Computed values

Crystal & Space group & Theory & Remark & Result \\
\hline
SnSiC2 & P-4m2 & vdW-DF-cx & - & conventional cell volume 52.91 Å³; number of formula units Z 1 \\
Sc$_3$CP & Cmcm, no. 63 & DFT (r2SCAN) & - & cell volume 332.7 Å³; number of atoms in the cell 20 \\
BiLi$_2$AsO$_6$ & R3, no. 146 & MACE-MPA-0 (machine-learned potential) & - & unit cell volume (hexagonal axes) 342.8 Å³; number of atoms in the cell 30; volume per atom 11.43 Å³ \\
GaCdPSe & R3m, no. 160 & vdW-DF2 & - & cell volume (hexagonal axes, Z = 3) 322.7 Å³; volume per atom 26.90 Å³ \\
HfPd6In & P4/mmm & HSE12 & - & unit cell volume 127.1 Å³; number of atoms in the cell 8 \\
In$_{31}$FeO$_{32}$ & I4mm, no. 107 & HSEsol & - & unit cell volume (Z = 2) 2248 Å³ \\
NbBiO$_4$ & I4$_1$/a, no. 88 & MS-B86bl & - & unit cell volume (Z = 4) 329.1 Å³ \\
Co2YBaO5 & P4/nmm, no. 129 & hybrid DFT (HSE06) & - & unit cell volume 227.0 Å³; number of atoms in the cell 18 \\
MgBiO$_2$F & P2$_1$/m, no. 11 & DFT (r2SCAN) & - & conventional cell volume 147.2 Å³; number of atoms in the cell 10 \\
WZ InP & - & revPBE & - & unit cell volume (4 atoms) 108.6 Å³ \\
SnPdAg$_2$ & Pmn2$_1$, no. 31 & DFT (PBEsol) & - & unit cell volume 137.2 Å³; number of atoms in the cell 8 \\
MgGe3S2Se2 & R-3m & DFT (r2SCAN) & - & conventional cell volume (hexagonal axes, 24 atoms) 495.3 Å³; volume per atom 20.64 Å³ \\
Al$_5$N$_3$Sb$_2$ & I4/mmm, no. 139 & SOGGA & doubtful: it relaxed to a cell whose proportions differ from the given one's by over 8% & unit-cell volume (20 atoms) 292.4 Å³; volume per atom 14.62 Å³ \\
Ba$_6$N$_3$H$_2$Cl & P$\bar{3}$m1, no. 164 & r2SCAN+rVV10 & - & cell volume V (12 atoms) 297.1 Å³ \\
Cu$_3$Pd$_8$ & C2/m, no. 12 & DFT (PBEsol) & - & unit cell volume 303.0 Å³; number of atoms in the cell 22 \\
GaRuFeV & F$\bar{4}$3m, no. 216 & DFT (r2SCAN) & - & volume of the conventional unit cell 200.5 Å³; number of formula units Z 4 \\
Ni$_2$NdSb$_2$ & P4/nmm, no. 129 & DFT (PBEsol) & - & cell volume V 192.2 Å³; number of atoms in the cell 10 \\
Cu2MgSiTe3Se & Cm & SevenNet-0 (machine-learned potential) & - & unit cell volume 429.5 Å³; number of atoms in the cell 16; volume per atom 26.84 Å³ \\
TiCrP & P-62m & hybrid DFT (HSE06) & - & unit cell volume (9 atoms) 111.6 Å³ \\
GaAl$_5$InP$_4$Sb$_3$ & Cm, no. 8 & PET-OMat-S+D3(BJ) (machine-learned potential) & - & unit cell volume 678.3 Å³; number of formula units Z 2 \\
VBaSe$_2$S & Amm2, no. 38 & DFT (r2SCAN) & - & unit cell volume 490.2 Å³; number of atoms in the cell 20; volume per atom 24.51 Å³ \\
AlGaN2 & P3m1 & PET-MAD-S 1.6 (machine-learned potential) & - & volume of the unit cell 87.21 Å³; number of atoms in the cell 8 \\
Rh$_5$Mo & Cmmm, no. 65 & DFT (r2SCAN) & - & unit cell volume (12 atoms) 167.5 Å³ \\
MgZn5S2Te4 & Cm & DFT (PBEsol) & - & unit cell volume (24 atoms) 609.8 Å³ \\